Computed values

| Compound | Symmetry | Theory | Result |
|---|---|---|---|
| Li2MgW2O8 | P-1 | r²SCAN shifted to the HSE06 gap | refractive index at 589 nm (at 26° from c) 2.04; refractive index at 589 nm (at 19° from a) 2.13; refractive index at 589 nm (at 55° from b) 2.16 |
| α-CoC2O4·2H2O | - | r²SCAN+U+rVV10 shifted to the HSE06 gap | refractive index at 589 nm (at 3° from a) 1.52; refractive index at 589 nm (nearly perpendicular to the ab plane) 1.64; refractive index at 589 nm (along b) 1.82 |